DFT results

When α-Pt2Si (uniaxially strained by +1.5% along [100]) is calculated with DFT-PBEsol, the dimensionless electron–phonon coupling λel-ph is 0.273 and the 300 K electron mean free path is 35.19 nm.
We ran DFT-PBEsol on B2 PdCu in Pm-3m (remark: doubtful) and found that its dimensionless electron–phonon coupling λel-ph is 0.114.